{"formula": "ZrY2N2S2", "sg": "Pnma", "xc": "PET-MAD, harmonic, on a structure that the potential relaxed and DFT didn't", "MLIP-predicted lowest ω_opt(Γ) (< 0 if imaginary) [cm-1]": 55, "ω_max(Γ) (MLIP, no LO-TO splitting) [cm-1]": 699, "minimum phonon frequency over cell-doubling q-points with a machine-learned interatomic potential (negative values denote imaginary frequencies) [cm-1]": 35, "largest imaginary phonon frequency from a machine-learning potential (given as negative, 0 if none) [cm-1]": 0, "upper limit of the phonon spectrum predicted by an ML potential [cm-1]": 722, "average phonon frequency from a machine-learning interatomic potential [cm-1]": 288}
{"formula": "AgPt8Sr3", "sg": "R3m", "xc": "r²SCAN", "interband ε_2 at 3 eV": 11, "interband ε_2 at 5 eV": 5.5}
{"formula": "UIn3Sc3Te8", "sg": "R-3m", "xc": "r2SCAN+rVV10", "magnetic moment per atom [μB per atom]": 0.16}
{"formula": "Bi3Sn3La2", "sg": "Pmmm", "xc": "r2SCAN+rVV10", "minimum Sn–Sn interatomic distance [Å]": 3.32, "d_NN(La–Bi) [Å]": 3.37, "d_NN(Sn–Bi) [Å]": 3.41}
{"formula": "β-HfBaP2O8", "xc": "r2SCAN+D3(BJ)-ATM", "volume [Å³/atom]": 14.9}
{"formula": "LaFe2SnO6", "sg": "P1", "xc": "r2SCAN+U", "volume [Å³/atom]": 12.4}
{"formula": "CoSb2F12", "sg": "P-1", "xc": "HSE06", "high-frequency dielectric constant": 2.19, "optical index n": 1.48, "birefringence": 0.005, "below-gap reflectance": 0.037, "electronic polarizability α_e [Å³ per formula unit]": 13.0}
{"formula": "Cu3Ti2", "sg": "P4/nmm", "case": "(1 0 2) slab", "xc": "r2SCAN+rVV10", "specific surface energy [J m⁻²]": 2.61}